[r2SCAN meta-GGA] barium metatantalate (No. 12): volume of the conventional unit cell (18 atoms) = 282.1 Å³